* Gd₆NiS₁₄Si₂ (space group P3): r²SCAN unit cell volume 483.5 Å³, number of atoms in the cell 23, volume per atom 21.02 Å³
* AgKMgSSe (space group P1̄): PBEsol unit cell volume (10 atoms) 258.0 Å³
* MgTiPdIn (space group P4mm): AM05 unit cell volume 71.32 Å³, number of formula units Z 1
* Ga₂SeTe (space group P3̄m1): PBE+D3(BJ) unit cell volume 217.9 Å³, number of formula units Z 2, volume per atom 27.24 Å³